Computed values

## Ca4PdAg [P4/mcc, #124]
GGA-PBEsol results
volume of the unit cell (12 atoms): 335.3 Å³

## BaMg2Sb2 [P-3m1, #164]
AM05 results
unit cell volume (5 atoms): 160.0 Å³

## NiPt [C2/m, #12]
SevenNet-0 (machine-learned potential) results
conventional cell volume: 54.00 Å³
number of formula units Z: 2
volume per atom: 13.50 Å³

## In2AlN3 [I-4m2]
r2SCAN+rVV10 results
volume of the unit cell: 163.0 Å³
number of formula units Z: 2

## LiBr [P6_3/mmc, #194]
PET-OMAD-S+D3(BJ) (machine-learned potential) results
volume of the unit cell: 74.39 Å³
number of formula units Z: 2

## Y2S3 [C2/c]
r2SCAN meta-GGA results
unit cell volume: 517.4 Å³
number of atoms in the cell: 20
volume per atom: 25.87 Å³

## thortveitite-type Lu2Si2O7
PET-OMat-S (machine-learned potential) results
unit cell volume (22 atoms): 279.2 Å³

## SnOS [P4/nmm, #129]
LDA+U results
unit cell volume: 90.80 Å³
number of atoms in the cell: 6
volume per atom: 15.13 Å³

## ZrW2S8 [P-3m1]
rev-vdW-DF2 results
cell volume (11 atoms): 278.1 Å³
volume per atom: 25.28 Å³

## K2AcLaSe4 [P2/m, #10]
GGA-PBEsol results
volume of the unit cell (Z = 1): 259.3 Å³

## InB6P7 [Imm2, #44]
GFN1-xTB (tight binding) results
conventional cell volume: 374.4 Å³
number of atoms in the cell: 28

## Ga5N2PAs2 [R3m, #160]
PET-MAD-S 1.6 (machine-learned potential) results
unit cell volume (hexagonal axes): 521.2 Å³
number of formula units Z: 3

## Ta6V8Ge3C10As3 [Pm]
r2SCAN meta-GGA results
volume of the conventional unit cell (30 atoms): 363.9 Å³

## CuHf2As3 [P-4m2]
rev-vdW-DF2 results
volume of the conventional unit cell: 109.1 Å³
number of formula units Z: 1

## WSi2N4 [P63/mmc]
r2SCAN+rVV10 results
conventional cell volume: 142.7 Å³
number of atoms in the cell: 14

## MoCo2PtSi5 [Cm, #8]
r2SCAN meta-GGA results
unit-cell volume: 253.6 Å³
number of formula units Z: 2
volume per atom: 14.09 Å³

## Si3Sb4 [P6_3, #173]
SevenNet-0 (machine-learned potential) results
unit cell volume (Z = 2): 457.0 Å³

## GaCrMoTe4 [R3m]
r2SCAN+rVV10 results
unit cell volume (hexagonal axes, 84 atoms): 2130 Å³
volume per atom: 25.36 Å³

## (C3H3N3)2(I2) [P-1, #2]
r2SCAN+D4 results
volume of the conventional unit cell (Z = 1): 300.8 Å³

## Mn2Al [Fmmm]
GGA-PBEsol results
volume of the unit cell: 134.5 Å³
number of formula units Z: 4

## V3Re5 [P4/mmm, #123]
HSE06 hybrid DFT results
unit cell volume (8 atoms): 111.0 Å³
volume per atom: 13.88 Å³

## WZnAl2 [I-4m2, #119]
mBEEF results
unit cell volume: 114.1 Å³
number of atoms in the cell: 8

## AgCu11Al4 [P-4m2]
EAM (force field) results
remark: doubtful: it relaxed to a cell whose proportions differ from the given one's by over 8%
cell volume (Z = 1): 218.4 Å³

## Ti2Se [P6_3/mmc, #194]
mBEEF results
cell volume V: 104.0 Å³
number of formula units Z: 2